Calculated properties

At the PBEsol+DMFT level, TiOsFeAl (F-43m, cubic) shows an electronic heat capacity coefficient γ of 14.424 mJ/(mol K²).